Computed values

## HgSe4SiTl2 (space group I-42m, #121)
HSEsol results
formation enthalpy: -0.5 eV/atom